{"compound": "ZnInAlSeS3", "space_group": "P1, #1", "method": "HSE06", "conventional cell volume (7 atoms) [Å³]": 166.6, "volume per atom [Å³]": 23.80}
{"compound": "Tl2SCl6", "space_group": "Immm, #71", "method": "PBEsol", "unit cell volume (Z = 2) [Å³]": 446.4}
{"compound": "SrMgLaIn", "space_group": "P4mm, #99", "method": "SevenNet-0 (machine-learned potential)", "unit cell volume [Å³]": 131.4, "number of atoms in the cell": 4, "volume per atom [Å³]": 32.84}
{"compound": "ZnP2S3", "space_group": "P-1, #2", "method": "r²SCAN+rVV10", "conventional cell volume (Z = 8) [Å³]": 1034, "volume per atom [Å³]": 21.55}
{"compound": "MgHgIrCu3", "space_group": "R3m, #160", "method": "HISS", "cell volume (hexagonal axes) [Å³]": 269.8, "number of atoms in the cell": 18}
{"compound": "In4P3Sb", "space_group": "P3m1, #156", "method": "r2SCAN", "volume of the conventional unit cell (8 atoms) [Å³]": 223.7}
{"compound": "NaTi5O4", "space_group": "R3m, #160", "method": "r²SCAN+rVV10", "cell volume V (hexagonal axes) [Å³]": 342.3, "number of atoms in the cell": 30}
{"compound": "BeHg3Te4", "space_group": "I-42m", "method": "PBEsol", "unit cell volume [Å³]": 495.0, "number of atoms in the cell": 16}
{"compound": "LiCu2GaTi2O8", "space_group": "Imm2, #44", "method": "r²SCAN+U", "unit cell volume [Å³]": 295.4, "number of formula units Z": 2}
{"compound": "C19H13ClN2O2", "space_group": "P-1, #2", "method": "r²SCAN+rVV10", "cell volume V (74 atoms) [Å³]": 760.7}
{"compound": "Ga5GeAs3Te", "space_group": "P1", "method": "r²SCAN+rVV10", "unit cell volume [Å³]": 238.8, "number of formula units Z": 1}
{"compound": "tetragonal BaNi2As2", "space_group": "I4/mmm, #139", "method": "PBEsol", "cell volume [Å³]": 192.7, "number of formula units Z": 2}
{"compound": "fcc Co", "method": "PBEsol", "unit cell volume (4 atoms) [Å³]": 41.50}
{"compound": "MgCu2-type YbPt2", "method": "r2SCAN", "unit cell volume [Å³]": 434.8, "number of atoms in the cell": 24, "volume per atom [Å³]": 18.11}
{"compound": "AgHg2BSe4", "space_group": "Pmn21, #31", "method": "BEEF-vdW", "cell volume V (16 atoms) [Å³]": 411.0}
{"compound": "CaBiTeSeBr", "space_group": "C2/m, #12", "method": "PBEsol", "volume of the conventional unit cell [Å³]": 650.3, "number of atoms in the cell": 20}